ReO3-type ScF3
functional: r²SCAN
unit cell volume (4 atoms): 65.48 Å³

Nb5Ga3 (I4/mcm)
functional: SCAN
volume of the unit cell (32 atoms): 534.4 Å³

PdSe (P6_3mc)
functional: vdW-DF3-opt2
cell volume V: 87.46 Å³
number of formula units Z: 2

ThNi2Si (R-3m)
functional: r²SCAN
cell volume V (hexagonal axes, Z = 3): 198.5 Å³

HfTiCl8 (P2)
functional: PET-OMat-S+D3(BJ) (machine-learned potential)
unit-cell volume: 261.7 Å³
number of formula units Z: 1
volume per atom: 26.17 Å³

PbSi8C (R3m)
functional: vdW-DF3-opt2
unit cell volume (hexagonal axes): 596.0 Å³
number of formula units Z: 3
volume per atom: 19.87 Å³

Ti4SnC2P (P-6m2)
functional: r²SCAN
cell volume: 110.0 Å³
number of atoms in the cell: 8
volume per atom: 13.74 Å³

LaYCdSe4 (Imma)
functional: r2SCAN+rVV10
cell volume V: 845.6 Å³
number of formula units Z: 4
volume per atom: 30.20 Å³

Pd6BeSb2 (P-62m)
functional: r²SCAN
volume of the conventional unit cell: 141.4 Å³
number of formula units Z: 1

ordered Zr0.5Ti0.5I2 (Cm)
functional: HSE06+D3
unit cell volume (12 atoms): 373.7 Å³

Cs2TlRhCl6 (Fm-3m)
functional: HSE
cell volume: 1246 Å³
number of formula units Z: 4

PtSe2 (Pa-3)
functional: rev-vdW-DF2
volume of the unit cell: 239.0 Å³
number of atoms in the cell: 12

GaBiO4 (Cmmm)
functional: HISS
cell volume V: 136.0 Å³
number of atoms in the cell: 12
volume per atom: 11.33 Å³

V2Zn5Pt (C222)
functional: r²SCAN
volume of the conventional unit cell: 227.2 Å³
number of formula units Z: 2
volume per atom: 14.20 Å³

K2NiP (Cmcm)
functional: r²SCAN
unit cell volume: 407.5 Å³
number of formula units Z: 4
volume per atom: 25.47 Å³

TaNbAs4 (Cm)
functional: MACE-MPA-0 (machine-learned potential)
unit cell volume: 217.7 Å³
number of formula units Z: 2

Sc4GeO8 (C2/m)
functional: r²SCAN
volume of the unit cell: 310.2 Å³
number of atoms in the cell: 26

Pu2SOH2 (P-4m2)
functional: SevenNet-l3i5 (machine-learned potential)
unit cell volume: 95.02 Å³
number of atoms in the cell: 6

MgTi2In2 (P4/mbm)
functional: r²SCAN
cell volume: 208.1 Å³
number of atoms in the cell: 10

MgHf (P4/nmm)
functional: optB86b-vdW
unit cell volume: 88.68 Å³
number of formula units Z: 2

SrTiCl6 (P1)
functional: r2SCAN+rVV10
conventional cell volume (Z = 1): 209.9 Å³
volume per atom: 26.24 Å³

BaSrZn2 (P4/mmm)
functional: r²SCAN
unit-cell volume: 126.4 Å³
number of formula units Z: 1

TiN (P-62m)
functional: r²SCAN
unit cell volume: 62.79 Å³
number of formula units Z: 3

Li3TaO4 (P2/c)
functional: GGA-PBE
unit cell volume (Z = 2): 153.8 Å³

Cr2Fe2V2Si5 (Ibam)
functional: GGA-PBE
cell volume V (44 atoms): 528.0 Å³
volume per atom: 12.00 Å³

cubic Ag2O (Pn-3m)
functional: revPBE+D3(BJ)
volume of the conventional unit cell (6 atoms): 108.0 Å³

Hf2Zr4AgAu (P4/mmm)
functional: r²SCAN
volume of the conventional unit cell (Z = 1): 170.2 Å³

YScIn2N4 (I4/mmm)
functional: r²SCAN
volume of the unit cell: 206.2 Å³
number of formula units Z: 2

BiSbV2O8 (Pnc2)
functional: GGA-PBEsol
unit-cell volume: 313.7 Å³
number of atoms in the cell: 24
volume per atom: 13.07 Å³

BaAl(BO3)F2 (P-62c)
functional: r²SCAN
cell volume: 193.8 Å³
number of formula units Z: 2

Cu5RuO4 (P2/m)
functional: r²SCAN
unit cell volume (Z = 2): 229.2 Å³
volume per atom: 11.46 Å³

Ag4CuIn3 (P2/m)
functional: GGA-PBEsol
unit cell volume: 145.2 Å³
number of formula units Z: 1